Pb3S2Se [I4/mmm]
functional: MACE-MPA-0 (machine-learned potential)
volume of the conventional unit cell (Z = 2): 339.6 Å³

KCuF2 [I-42m]
functional: r2SCAN meta-GGA
volume of the conventional unit cell: 257.4 Å³
number of formula units Z: 4
volume per atom: 16.09 Å³